| compound | space group | case | theory | remark | result | lab value |
|---|---|---|---|---|---|---|
| NaTcRhP2 | I-4m2, #119 | - | DFT-r2SCAN | - | mean atoms-in-molecules (AIM) basin volume for Na 8.2 Å³; mean atoms-in-molecules (AIM) basin volume for Tc 17.1 Å³; mean atoms-in-molecules (AIM) basin volume for Rh 17.9 Å³; mean atoms-in-molecules (AIM) basin volume for P 17.6 Å³ | - |
| NbPt7 | C2/m, #12 | - | DFT-r2SCAN | - | Nb 4d orbital occupancy per atom 4.0; centroid of the occupied Nb 4d PDOS (E_F = 0) -3.66 eV; Pt 5d orbital occupancy per atom 8.9; centroid of the occupied Pt 5d PDOS (E_F = 0) -3.53 eV | - |
| Ho(SO4)F | Pnma, #62 | - | DFT-r2SCAN | - | density of states effective mass for electrons 2.2 m_0; 300 K effective density of conduction-band states N_C 8.4e+19 cm⁻³; energy of the next conduction band above the lowest one 0.00 eV | - |
| CaLaPd5Sb2 | P4/mmm, #123 | - | DFT-r2SCAN | - | calculated density 8.51 g/cm³ | - |
| ThNiSn(110) [F-43m] on ScAuSn(110) [F-43m] | - | - | r²SCAN+rVV10 | - | W_sep 3.26 J/m^2; minimum distance across the interface d_min 2.66 angstrom; interface dipole potential step ΔV -1.06 eV | - |
| YMg3Pt | P2_1/m, #11 | - | DFT-r2SCAN | - | ρλ along the worst axis 23.2 ×10⁻¹⁶ Ω m² | - |
| Cu2HgSiTe3Se | Cm, #8 | - | r²SCAN + spin-orbit coupling | The undoped crystal's own electrons and holes change the coefficient by 10 μV/K or more up to 10¹⁸ per cm³ at 300 K, up to 10¹⁹ at 600 K and up to 10²⁰ at 900 K, and the second set's often at heavier doping and lower temperature too. Those values, of which some even have their sign reversed, hang on the gap, and on giving electrons and holes the same relaxation time. r2SCAN usually makes a gap too narrow. HSE06 gives these bands a gap of 0.59 eV | Seebeck coefficient S of the undoped material at 300 K -53 μV K⁻¹; Seebeck coefficient S of the undoped material at 600 K -62 μV K⁻¹; Seebeck coefficient S of the undoped material at 900 K -66 μV K⁻¹ | - |
| SrPdNi4 | P-6m2 | - | DFT-PBEsol | - | c13 96.03 GPa; c33 246.9 GPa; c44 65.57 GPa; largest on-site spin moment 0.542 Bohr magnetons; Poisson's ratio (Hill) 0.304; speed of sound (longitudinal, polycrystalline) 5.040 km s⁻¹ | - |
| Nb4Co5Bi5 | I-4, #82 | evaluated at temperature T = 300 K | DFT-r2SCAN | - | phonon thermal conductivity in the a direction inside one 100 nm grain 3.4 W/m·K; phonon thermal conductivity in the b direction inside one 100 nm grain 3.4 W/m·K; κ_L along c in a single 100 nm grain 4.5 W/m·K | - |
| Rb2ZnCoF6 | Fm-3m, #225 | - | r²SCAN+U | - | magnetic moment per atom 0.0 μB per atom | - |
| NaTl3Sb2Te6 | C2/m, #12 | - | r²SCAN+rVV10 | - | size of the Sb NMR quadrupolar coupling C_Q 19.4 MHz; highest ν_NQR(Sb) 5.23 MHz | - |
| BiIrS | P213 | temperature: 300 | Boltzmann equation in r²SCAN+rVV10 | - | direction-averaged lattice contribution to the thermal conductivity at 300 K from Boltzmann transport theory at the r2SCAN level 18.53 W/m·K; worst-direction phonon thermal conductivity k_ph at 300 K (Boltzmann transport, r2SCAN) 18.53 W/m·K; lattice thermal conductivity anisotropy ratio κ_max/κ_min at 300 K (BTE, r2SCAN) 1.00; ⟨Γ/ω⟩ (phonon BTE, r2SCAN, 300 K) 0.20 %; ratio of coherence conductivity κ_c to total lattice thermal conductivity κ_L at 300 K (BTE with the r2SCAN functional) 0.00 % | - |
| MnFe(PO4)2 | Pmc2_1, #26 | - | r²SCAN+U shifted to the HSE06 gap | - | a-axis refractive index at 589 nm 1.96; b-axis refractive index at 589 nm 1.89; RI at 589 nm (along c) 1.98 | - |
| Li4RuSiO6 | C2, #5 | - | DFT-HSE06 | - | calculated energy band gap 1.9 eV | - |
| Li2Mn(AsO4)(CO3) | P2_1/m, #11 | - | DFT-HSE06 | - | calculated smallest direct band-gap energy E_g,dir 3.08 eV | - |
| C17H15BrO3S | P-1, #2 | - | r²SCAN + spin-orbit coupling | - | VB spin splitting 0.00 meV; k-linear spin-splitting coefficient of the valence band 0.00 eV Å; conduction band spin-splitting energy 0.00 meV; spin-splitting coefficient α_CB 0.00 eV Å | - |
| RbBaZrNbO6 | F-43m, #216 | - | DFT-r2SCAN | - | volume 14 A^3/atom | - |
| MgLaAuGa | F-43m, #216 | - | DFT-PBEsol | - | formation energy -0.6 eV/atom | - |
| Pd2Te | P6_3/mmc, #194 | - | DFT-PBEsol | - | volume 19 A^3/atom | - |
| Y3Mg3Ir2Ag | P-62m, #189 | - | DFT-r2SCAN | - | bandwidth of hyperbolic dispersion 0.00 eV; average imaginary part of the interband relative permittivity (800–2500 nm) 43 | - |
| Zr3TiPd12 | P-3m1 | - | DFT-HSE06 | - | formation energy -0.9 eV/atom | - |
| La5Ti5O17 | Pnnm, #58 | - | r²SCAN+U | - | calculated energy band gap 0.0 eV | - |
| CuCoAlSe4 | P4_122, #91 | evaluated at temperature T = 300 K | DFT-r2SCAN | - | 100 × F_cubic/F_harmonic at classical thermal displacements 20; percent 4-phonon contribution to τ⁻¹ of heat-carrying phonons 6; coherence contribution to lattice thermal conductivity in percent 4 | - |
| silicon carbide (SiC) | P6_3mc, #186 | - | DFT-r2SCAN | - | frequency-pressure slope of the highest phonon mode 4.6 cm-1/GPa; Grueneisen coefficient of the highest-lying vibrational mode 1.07; γ_min for phonon modes with ω ≥ 50 cm-1 -0.04; B 228 GPa | SiC (phase not stated): bulk modulus 217 GPa (ceramic, hot-pressed) |